Calculated properties

- LiPbInSe₃ (space group Cmcm): r2SCAN+rVV10 frequency of the lowest-lying optical mode -17 cm-1, top of the phonon spectrum at Γ with the LO–TO correction applied 384 cm-1
- KNb(BO₃)₂ (space group R3̄c): r2SCAN+rVV10 frequency of the lowest-lying optical mode 46 cm-1, top of the phonon spectrum at Γ with the LO–TO correction applied 1436 cm-1, total bandwidth of hyperbolic dispersion 459 cm-1, frequency of the softest polar mode 126 cm-1
- CaIrH6 (space group R3m): r²SCAN frequency of the lowest-lying optical mode -2696 cm-1, highest Γ-point phonon frequency without LO–TO splitting 2075 cm-1
- LiBeBr₃ (space group C2/m): r2SCAN+rVV10 frequency of the lowest-lying optical mode 46 cm-1, top of the phonon spectrum at Γ with the LO–TO correction applied 583 cm-1, total bandwidth of hyperbolic dispersion 338 cm-1, frequency of the softest polar mode 129 cm-1